DFT results

Ca1 Cd2 Mg1 Sc8 Zn4 (P2/m, No. 10) by DFT-r2SCAN → mean distance from the Ca site to its 8 nearest neighbours 3.156 Å